DFT results

Task: estimate the r2SCAN meta-GGA result for AgPd9Ir4Cr8Mg2 [P4/mmm, tetragonal].
Answer: magnetic moment 0.00 μB per formula unit

Task: estimate the r²SCAN+D4 result for ZrZnS2Cl2 [P-3m1, trigonal].
Answer: magnetic moment per formula unit 0.00 μB

Q: What does r2SCAN meta-GGA give for strontium disulfide (SrS2) [C2/c, monoclinic]?
A: The magnetic moment is 0.00 μB per formula unit.

Q: What does rev-vdW-DF2 give for ScBiTe3 [P2/m, monoclinic]?
A: The magnetic moment is 0.00 μB/formula unit.